{"compound": "GaCrMoO₆", "space_group": "P4₂nm", "method": "r²SCAN+U", "⟨μ_spin(Cr)⟩ including induced moments [μB]": 3}
{"compound": "V₆MnAl", "space_group": "Amm2", "method": "r2SCAN", "⟨μ_spin(Mn)⟩ including induced moments [μB]": 1.78}
{"compound": "TaCoAu", "space_group": "I4mm", "method": "r2SCAN", "⟨μ_spin(Co)⟩ including induced moments [μB]": 0.90}